DFT results

With SevenNet-0+D3(BJ) (machine-learned potential), we obtain for Li$_{2}$Al$_{2}$Se$_{3}$Te [C2, no. 5] a volume of the unit cell of 381.8 Å³ and a number of formula units Z of 2.

With SevenNet-0 (machine-learned potential), we obtain for AgBC$_{4}$As$_{4}$ [P$\bar{4}$3m, no. 215] a conventional cell volume (10 atoms) of 373.0 Å³.

With DFT-r2SCAN, we obtain for Ta$_{2}$NbV$_{2}$N$_{5}$ [P3m1, no. 156] a volume of the conventional unit cell (Z = 1) of 99.55 Å³.

Calculations on spinel MgRh$_{2}$O$_{4}$ with CHGNet 0.3.0 (machine-learned potential) yield a unit cell volume of 649.6 Å³, a number of atoms in the cell of 56 and a volume per atom of 11.60 Å³.

With MACE-MPA-0 (machine-learned potential), we obtain for AsNbS$_{4}$ [I$\bar{4}$, no. 82] a cell volume V (12 atoms) of 355.9 Å³.

With PET-MAD-S 1.6 (machine-learned potential), we obtain for LaPtGa [P$\bar{6}$2m, no. 189] a unit cell volume (Z = 3) of 197.7 Å³.

Calculations on Cd2STe [P-4m2] with PBE+D3 yield a unit cell volume of 119.1 Å³, a number of formula units Z of 1 and a volume per atom of 29.77 Å³.

With PBE+D3(BJ), we obtain for CdSn$_{3}$Cu$_{2}$O$_{6}$ [P4mm, no. 99] a unit cell volume of 177.0 Å³ and a number of atoms in the cell of 12.

Calculations on FePdNi [P$\bar{6}$m2, no. 187] with DFT-r2SCAN yield a unit cell volume (3 atoms) of 38.04 Å³.

With PET-OMat-S (machine-learned potential), we obtain for SrAu$_{2}$B$_{2}$ [Fddd, no. 70] (remark: doubtful: it relaxed to a cell whose proportions differ from the given one's by over 8%) a unit cell volume (40 atoms) of 692.3 Å³.

With PBE+D3(BJ), we obtain for InGa$_{5}$Te$_{5}$Se [Cm, no. 8] a conventional cell volume of 709.6 Å³, a number of atoms in the cell of 24 and a volume per atom of 29.57 Å³.

Calculations on wurtzite CdSe [P63mc] with CHGNet 0.3.0 (machine-learned potential) yield a cell volume V (4 atoms) of 119.8 Å³ and a volume per atom of 29.95 Å³.

With DFT-HSE06, we obtain for Mg2Cd2HgS5 [Cm] a conventional cell volume (20 atoms) of 487.9 Å³.

With SevenNet-l3i5 (machine-learned potential), we obtain for CaGaN [P4/nmm, no. 129] a cell volume (6 atoms) of 97.81 Å³.

Calculations on Ga$_{2}$AlP$_{3}$ [P3m1, no. 156] with DFT-PBEsol yield a unit cell volume (Z = 2) of 242.7 Å³.

With DFT-PBEsol, we obtain for MnAlPb [Pnma] a unit cell volume (12 atoms) of 227.4 Å³ and a volume per atom of 18.95 Å³.